DFT results

| compound | space group | functional | remark | result |
|---|---|---|---|---|
| orthorhombic ScTi₂Sb | Cmcm, no. 63 | DFT (r2SCAN) | - | magnetic moment 0.00 μB/formula unit |
| wurtzite aluminium antimonide | - | DFT (r2SCAN) | - | net magnetic moment 0.00 μB/formula unit |
| TaCu3Po4 | Pc | DFT (r2SCAN) | - | magnetic moment 0.00 μB per formula unit |
| orthorhombic MgNiP | Pnma, no. 62 | DFT (r2SCAN) | - | total magnetization per formula unit 0.00 Bohr magnetons |
| trigonal GdNi₃ | P3m1, no. 156 | DFT (r2SCAN) | - | net magnetic moment 6.6 μB per formula unit |
| triclinic Sn₂BiF | P-1, no. 2 | r2SCAN+rVV10 | - | net magnetic moment 0.00 μB per formula unit |
| triclinic Rh₄Co₆NiRu | P-1, no. 2 | DFT-PBEsol | another spin order may be lower | total magnetic moment per formula unit 11.23 μB |
| orthorhombic CaV₂Se₄ | Pnma, no. 62 | optB88-vdW | another spin order may be lower | magnetic moment per formula unit 4.00 μB |
| orthorhombic La₃Al | Cmcm, no. 63 | DFT (r2SCAN) | - | total spin moment 0.00 μB/formula unit |
| monoclinic KSbSiS₄ | P2₁, no. 4 | DFT-PBE | - | total magnetization 0.00 μB per formula unit |
| monoclinic La₂Ni₂I | C2, no. 5 | DFT (r2SCAN) | - | magnetic moment 0.00 μB per formula unit |
| hexagonal CsBeAs | P6₃/mmc, no. 194 | r2SCAN+rVV10 | - | total magnetic moment per formula unit 0.00 μB |